Q: What does PET-MAD-S 1.6 (machine-learned potential) give for TiNbGe (space group P3m1, #156) (remark: doubtful: it relaxed to a cell whose proportions differ from the given one's by over 8%)?
A: The elastic constant C11 is 143.1 GPa, the elastic constant C12 is 100.4 GPa, the elastic constant C13 is 116.3 GPa, the elastic constant C33 is 193.6 GPa and the elastic constant C44 is 37.35 GPa.

Q: What does GGA-PBEsol give for LaAlP2 (space group P3m1, #156) (remark: doubtful: the cell is unstable against strain in DFT)?
A: The elastic constant C11 is 70.33 GPa, the elastic constant C12 is 34.45 GPa, the elastic constant C13 is 45.21 GPa, the elastic constant C33 is 105.7 GPa and the elastic constant C44 is -18.64 GPa.

Task: estimate the PET-OMAD-S (machine-learned potential) result for YGaPb (space group F-43m).
Answer: elastic constant C11 53.53 GPa, elastic constant C12 43.62 GPa and elastic constant C44 -7.69 GPa

Q: What does PET-OMat-S (machine-learned potential) give for AuCu2In (space group P3m1, #156) (remark: doubtful: it relaxed to a cell whose proportions differ from the given one's by over 8%)?
A: The elastic constant C11 is 81.06 GPa, the elastic constant C12 is 82.06 GPa, the elastic constant C13 is 85.60 GPa, the elastic constant C33 is 168.1 GPa and the elastic constant C44 is 40.40 GPa.

Task: estimate the revPBE result for WNi (space group Pm-3m) (remark: doubtful: the cell is unstable against strain in DFT).
Answer: elastic constant C11 137.9 GPa, elastic constant C12 333.6 GPa and elastic constant C44 95.53 GPa

Q: What does PET-OMAD-S (machine-learned potential) give for TlYSe2 (space group I4/mcm, #140)?
A: The elastic constant C11 is 43.49 GPa, the elastic constant C12 is 9.65 GPa, the elastic constant C13 is 15.63 GPa, the elastic constant C33 is 93.31 GPa and the elastic constant C44 is -72.49 GPa.

Q: What does PET-OMAD-S (machine-learned potential) give for TaTiSi (space group P3m1, #156) (remark: doubtful: the cell is unstable against strain in DFT)?
A: The elastic constant C11 is 175.6 GPa, the elastic constant C12 is 126.3 GPa, the elastic constant C13 is 124.0 GPa, the elastic constant C33 is 289.1 GPa and the elastic constant C44 is 40.62 GPa.

Q: What does r²SCAN give for calcium carbide (CaC2) (space group I4/mmm, #139)?
A: The elastic constant C11 is 105.8 GPa, the elastic constant C12 is 31.50 GPa, the elastic constant C13 is 18.72 GPa, the elastic constant C33 is 236.3 GPa and the elastic constant C44 is -0.22 GPa.

Q: What does PET-OMat-S (machine-learned potential) give for RhPtIr2 (space group P4/mmm, #123) (remark: doubtful: the cell is unstable against strain in DFT)?
A: The elastic constant C11 is 213.3 GPa, the elastic constant C12 is 357.9 GPa, the elastic constant C13 is 192.6 GPa, the elastic constant C33 is 547.9 GPa and the elastic constant C44 is 159.2 GPa.

Q: What does GGA-PBEsol give for IrAu (space group Pm-3m, #221) (remark: doubtful: the cell is unstable against strain in DFT)?
A: The elastic constant C11 is 189.4 GPa, the elastic constant C12 is 301.3 GPa and the elastic constant C44 is 158.4 GPa.